Simulation summary

AgAl5 in P1, on the lattice of MgAl5 by PBEsol -> average nearest-neighbour interatomic distance 2.838 Å, ⟨d⟩ from the Ag site to its 12 NNs 2.897 Å